PET-OMAD-S (machine-learned potential) gives HfAuAg (P4/nmm, no. 129) a volume of the conventional unit cell of 109.2 Å³ and a number of formula units Z of 2. DFT-PBEsol predicts that KInS2 (R-3m) has a cell volume V (hexagonal axes, Z = 3) of 280.8 Å³ and a volume per atom of 23.40 Å³. PET-OMat-S (machine-learned potential) predicts that NaCl-type strontium oxide has a cell volume (Z = 4) of 140.9 Å³. SOGGA gives TaW₃Mo (Fmm2, no. 42) a cell volume (Z = 4) of 317.6 Å³. DFT-r2SCAN gives NaCu₅S₃ (P6₃22, no. 182) a unit cell volume (18 atoms) of 291.2 Å³. DFT-HSE06 gives V2MoN3 (R32) a unit-cell volume (hexagonal axes, Z = 3) of 158.8 Å³. PET-MAD-S 1.6 (machine-learned potential) predicts that Sc₂GeSe₄ (C2/m, no. 12) has a volume of the conventional unit cell (Z = 2) of 342.8 Å³ and a volume per atom of 24.48 Å³. DFT-PBEsol gives FeMnCo2Pt8 (P-31m) a unit cell volume of 168.3 Å³ and a number of atoms in the cell of 12. DFT-PBE predicts that Ga₄PAs₃ (P3m1, no. 156) has a unit cell volume of 183.8 Å³ and a number of formula units Z of 1. r2SCAN+U gives Rb2VOCl4 (P4mm) a unit-cell volume of 227.0 Å³ and a number of atoms in the cell of 8. DFT-r2SCAN gives ScAg₅Zn₂ (Amm2, no. 38) a conventional cell volume of 273.9 Å³ and a number of atoms in the cell of 16. DFT-r2SCAN gives Ba₂BiCdO₆ (R3̄, no. 148) a unit cell volume (hexagonal axes, Z = 3) of 463.8 Å³. SOGGA predicts that Ca₂MgAuN (P4/mmm, no. 123) has a volume of the unit cell of 96.94 Å³ and a number of formula units Z of 1. DFT-r2SCAN predicts that CuZn₂F₈ (C2/m, no. 12) has a volume of the conventional unit cell (Z = 2) of 246.0 Å³. PET-OMAD-S+D3(BJ) (machine-learned potential) predicts that Bi2Te2S (C2/m) has a unit cell volume (Z = 2) of 287.6 Å³. r2SCAN+rVV10 predicts that orthorhombic perovskite bismuth indate (Pna2₁, no. 33) has a unit cell volume (20 atoms) of 278.6 Å³. HSEsol predicts that Al₂Mo₅ (R3̄m, no. 166) has a unit-cell volume (hexagonal axes) of 316.5 Å³, a number of formula units Z of 3 and a volume per atom of 15.07 Å³. DFT-PBEsol gives HfSiO4 (Cmmm) a unit cell volume of 122.9 Å³, a number of formula units Z of 2 and a volume per atom of 10.24 Å³. DFT (LDA) gives CoRu₂Ni (P3m1, no. 156) a unit cell volume of 47.17 Å³ and a number of atoms in the cell of 4. CHGNet 0.3.0 (machine-learned potential) predicts that spinel In₂CdS₄ has a unit cell volume of 1346 Å³ and a number of atoms in the cell of 56. DFT-r2SCAN gives Mg₂HfZr₃N₆ (C2/m, no. 12) a unit-cell volume of 276.5 Å³ and a number of formula units Z of 2. DFT-r2SCAN predicts that Ca₃LaRh₄Sn₈ (Cm, no. 8) has a unit cell volume (32 atoms) of 723.9 Å³ and a volume per atom of 22.62 Å³. DFT-PBEsol predicts that Au₂Cd₃ (R3̄m, no. 166) has a cell volume V (hexagonal axes) of 280.5 Å³ and a number of formula units Z of 3. DFT-r2SCAN predicts that K₅Au₃Hf₄O₁₂ (P6̄2m, no. 189) has a unit cell volume of 369.6 Å³, a number of atoms in the cell of 24 and a volume per atom of 15.40 Å³.